Task: estimate the DFT-r2SCAN result for Ba4RhP [C2/m] (+0.8% biaxial strain in the (001) plane).
Answer: maximum first-shell bond length around phosphorus 3.158 Å and strain component in the direction normal to (001) -0.575 %